{"formula": "Mn13Co2", "sg": "C2/m, no. 12", "case": "at 2.5 GPa", "xc": "PBEsol", "remark": "doubtful", "longest distance from Co to its first shell of neighbours [Å]": 2.448, "change in volume [%]": -1.124}